DFT results

According to SG4, Na_In (site 2 of 3) in hexagonal In₂Pt₃ (P6₃/mmc) (1 out of 16) has a mean density of states in a window of roughly ±0.4 eV centred on E_F of 0.326 states/eV per atom.
At the r²SCAN level, the (100) surface of EuPdTl2 (Cmcm) (ending in EuPdTl2 over EuPdTl2) shows a specific surface energy of 0.79 J m⁻².
According to r²SCAN, orthorhombic Ba₄CaCu₂O₉C (Amm2) has an elastic constant C11 of 158 GPa, an elastic constant C12 of 42.6 GPa, an elastic constant C13 of 39.0 GPa, an elastic constant C22 of 179 GPa, an elastic constant C23 of 40.5 GPa and an elastic constant C33 of 155 GPa.
At the PBEsol+SOC level, cubic MnKCl₃ (Pm3̄m) (P = 4 GPa) shows a net magnetic moment μ of 0.00 μB/atom.
According to r²SCAN, tetragonal Al₂Rh₃Ta (P4/mmm) has a mean net atomic charge of Ta from Bader analysis of 1.16 e, a mean net atomic charge of Rh from Bader analysis of -1.78 e and a mean net atomic charge of Al from Bader analysis of 2.08 e.
According to r2SCAN+rVV10, Na6ZnTe4 (P63mc) has a minimum zinc–tellurium bond distance d_min of 2.66 angstrom and a minimum sodium–tellurium bond distance d_min of 3.03 angstrom.
At the r²SCAN level, the (111̄) surface plane of monoclinic Al₂Ge₂O₇ (C2/c) (terminated by 2 O over AlO, from the bulk band edges) shows a surface electron affinity (EA) of 3.71 eV.
According to r2SCAN+U, the (001) surface plane of monoclinic V₃IrO₉ (C2/c) (terminated by a half-occupied layer of IrO over O) has a specific surface energy of 1.21 J m⁻².
According to r²SCAN, trigonal Sc₂C (P3̄m1) (-1% (0001) biaxial strain) (remark: without LO-TO splitting) has a highest Γ-point phonon frequency of 491 cm⁻¹.
At the r²SCAN level, SrFeCoSi2 (I-4m2) shows a rigidity modulus of 61.5 GPa, an elastic modulus (E) of 141 GPa, a Poisson's ratio of 0.14, a theoretical density of 5.05 g cm⁻³, a bulk modulus B of 60.9 GPa and an elastic anisotropy index Aᵁ of 0.94.
According to r2SCAN shifted to the HSE06 gap, monoclinic Zn₂BO₄H (P2₁) has a refractive index n (λ → ∞) of 1.61, an optical dielectric constant of 2.59, a real refractive index (589 nm) of 1.62, a long-wavelength Δn of 0.079, an optical anisotropy Δn (589 nm) of 0.082 and an Abbe value of 56.
According to MACE-MPA-0 (machine-learned potential), cubic TlPdZrLi (P4̄3m) has a formation energy from the elements of -0.33 eV per atom.